DFT results

tetragonal Mg$_2$GeZnO$_4$ (P4mm) by PBE → unit cell volume (Z = 1) 95.41 Å³, volume per atom 11.93 Å³
cubic Ba$_2$AuAs (Fm-3m) by LDA → volume of the conventional unit cell 467.3 Å³, number of atoms in the cell 16
beta-cristobalite SiO$_2$ (I-42d) by PBEsol → unit cell volume (Z = 4) 181.5 Å³
monoclinic Mo$_2$PtPd$_6$ (C2/m) by r2SCAN → volume of the unit cell 270.0 Å³, number of formula units Z 2
NaCl-type LiH by PET-OMAD-S (machine-learned potential) → conventional cell volume 62.40 Å³, number of atoms in the cell 8
Fr2RbAt3 (P-3m1) by r²SCAN+rVV10 → cell volume V 356.6 Å³, number of atoms in the cell 6
WC-type HfS by r2SCAN → cell volume 34.04 Å³, number of formula units Z 1
Ti2MoCo2IrSi3 (Pm) by PBEsol → cell volume 117.5 Å³, number of formula units Z 1, volume per atom 13.05 Å³